With r²SCAN, we obtain for Sc2Zr in C2/c a Sc 3d electron count per atom (filled states) of 1.8, a normalized first moment of the occupied Sc 3d projected density of states about E_F of -0.98 eV, a Zr 4d electron count per atom (filled states) of 3.3 and a normalized first moment of the occupied Zr 4d projected density of states about E_F of -1.10 eV.

Calculations on MgRh3Ir2 in C2/m with r²SCAN yield a ρλ product along the least favorable axis of 16.4 ×10⁻¹⁶ Ω m².

With r²SCAN, we obtain for Sc2Hf3Si3C in P63/mcm an E_form of -0.86 eV atom⁻¹.

With r²SCAN, we obtain for CuAg2Zn3 in Cmmm a reflectance dip wavelength of 490 nm and a reflectivity at the bottom of the spectral dip of 51 %.

With r²SCAN, we obtain for Mg5In6Bi in Immm an electronic density of states at the Fermi level N(E_F) of 0.41 per eV per atom.

With LDA, we obtain for ε-indium monoselenide (under uniaxial strain of +2.4% in the [0001] direction, other dimensions fixed) a softest optical mode frequency at q = 0 (negative if unstable) of 13.45 cm⁻¹.

With r²SCAN, we obtain for ZrNb4 in C2/m a first-neighbor distance r(Nb–Nb) of 2.83 Å and a Zr–Nb nearest-neighbor distance of 2.94 Å.

With SevenNet-0 (machine-learned potential), we obtain for Ni4Ga4SiGe in C2/m a B_0 of 134 GPa.

Calculations on CuSbSe in P213 with r²SCAN yield a real part of the dielectric function at 633 nm of -0.41 and an Im(ε) at 633 nm of 17.

Calculations on C8H16Mn3N6O16 in P-1 with r²SCAN+U+rVV10 yield a B_0 of 33 GPa.

Calculations on free carriers (electrons) in zinc selenite (ZnSeO3) in Pnma with HSE06 + spin-orbit coupling yield a Seebeck coefficient at 600 K and a carrier concentration of 1e+18 cm⁻³ of -688 μV K⁻¹, a Seebeck coefficient at 600 K and a carrier concentration of 1e+19 cm⁻³ of -490 μV K⁻¹, a Seebeck coefficient at 600 K and a carrier concentration of 1e+20 cm⁻³ of -296 μV K⁻¹ and a Seebeck coefficient at 600 K and a carrier concentration of 1e+21 cm⁻³ of -126 μV K⁻¹.

With PET-OMat-S (machine-learned potential), we obtain for Co4Al3Si in P4/mmm an E_form of -0.59 eV atom⁻¹.

With GGA-PBEsol, we obtain for CsMgRhCl6 in P312 an ε(0) of 5.6.

Calculations on In2AlP3 in I-4m2 (at 300 K) with r²SCAN yield an a-axis κ_ph within one 100 nm crystallite of 12 W/m-K, a κ_L along b in a single 100 nm grain of 12 W/m-K and a phonon thermal conductivity in the c direction inside one 100 nm grain of 4.7 W/m-K.

With r²SCAN, we obtain for RbGaCr2O8 in C2/m (at 300 K) an upper cut-off frequency enclosing 50% of the integrated spectral thermal conductivity κ(ω) for 100 nm grains of 84 cm⁻¹ and an upper cut-off frequency enclosing 90% of the integrated spectral thermal conductivity κ(ω) for 100 nm grains of 347 cm⁻¹.

With r²SCAN+rVV10, we obtain for C20H12AgN3O3 in P-1 an energy offset between the first and second valence bands of 0.01 eV.

Calculations on SrAu5In in I-4m2 with r²SCAN (remark: metallic, and in good metals electrons carry most of the heat) yield a B/G of 4.79, a longitudinal elastic wave velocity (v_l) of 3.04 km/s, a transverse sound velocity of 1.23 km/s, an average elastic wave velocity v_m of 1.39 km/s, a T_D of 151 K and a minimum lattice thermal conductivity κ_min of 0.41 W/m-K.

With r²SCAN, we obtain for LaPt5 in P6/mmm a bare conduction-electron plasma energy E_p of 5.00 eV, a lowest unscreened intraband plasma energy over electric-field directions of 4.26 eV, a −ε_1/ε_2 at 633 nm of 0.23, a solar absorptance of an opaque sample of 35 %, a light transmittance τ_v of a 10 nm layer of 18 % and an average interband dielectric loss factor ε″ over the 800–2500 nm band of 39.

Calculations on Rb2LiPuBr5 in Cmc21 with r²SCAN+rVV10 yield an E_form of -1.87 eV atom⁻¹.

Calculations on SrSn3Te4 in Cmmm with r²SCAN+rVV10 yield a Sn 5s electron count per atom (filled states) of 1.9, an occupied Sn 5s band center relative to the valence band maximum of -6.36 eV, a Sn 5p electron count per atom (filled states) of 1.9, a Te 5s electron count per atom (filled states) of 1.8, an occupied Te 5s band center relative to the valence band maximum of -11.44 eV and a Te 5p electron count per atom (filled states) of 4.6.

With r²SCAN, we obtain for neutral Pb on the Sr site (Pb_Sr) in Sr4PbSe5 in I4/m (30-site supercell, all Δμ = 0 relative to the elemental phases) an E_f of 3.44 eV.

Calculations on La3Ni7Ga2 in R-3m with r²SCAN yield a reflectivity at 450 nm of 54 %, a reflectivity at 550 nm of 55 %, a reflectivity at 633 nm of 57 % and a reflectivity at 650 nm of 58 %.

Calculations on WRh3 in P63/mmc with GGA-PBEsol (remark: without LO-TO splitting) yield an ω_max(Γ) of 254 cm⁻¹.

Calculations on In2GaN3 in Pm with GFN1-xTB (tight binding) yield a B_0 of 84 GPa.

Calculations on Ti8RhPd3 in P4/mmm with r²SCAN yield a lightness in the CIE L*a*b* color space of 83, an a* of -1, a CIELAB b* of 5 and a C*_ab of 5.

Calculations on Co3Ni2Cu5 in P3m1 with PBEsol+DMFT yield a long-time d-shell moment in the paramagnet (maximum over sites) of 0.944 μB and a largest unscreened (instantaneous) d-shell local moment of 1.650 μB.

Calculations on Mn2Al3Si in Fd-3m with r²SCAN yield a net magnetization of 0.00 μB per atom.

With BEEF-vdW, we obtain for La2Ni2O7 in Fd-3m an E_form of -1.91 eV atom⁻¹.

With r²SCAN, we obtain for TaFe2Ni9 in P4/mmm a modulus of elasticity in shear of 109 GPa, an E of 280 GPa, a Poisson's ratio σ of 0.29, a calculated density of 10.1 g/cm³, a bulk modulus (K) of 221 GPa and a universal elastic anisotropy index of 0.62.

Calculations on Sc3PS2 in Immm with r²SCAN (remark: metallic, and in good metals electrons carry most of the heat) yield an electronic contribution to the thermal conductivity at 300 K (Wiedemann–Franz law) of 39 W/m-K, a B/G of 1.54, a longitudinal elastic wave velocity (v_l) of 7.37 km/s, a transverse sound velocity of 4.35 km/s, an average elastic wave velocity v_m of 4.82 km/s, a T_D of 546 K and a minimum lattice thermal conductivity κ_min of 1.3 W/m-K.

Calculations on NiVTe5 in Cmcm with r²SCAN+rVV10 yield a V quadrupolar coupling magnitude of 1.02 MHz and a highest V NQR frequency of 0.203 MHz.

Calculations on Ra2NpO2(PO4)2 in C2/m with r²SCAN+U yield a Np 6d electron count per atom (filled states) of 1.7, an occupied Np 6d band center relative to the valence band maximum of -3.61 eV, a Np 5f electron count per atom (filled states) of 3.7, an occupied Np 5f band center relative to the valence band maximum of -1.44 eV, a P 3p electron count per atom (filled states) of 1.1 and an occupied P 3p band center relative to the valence band maximum of -4.53 eV.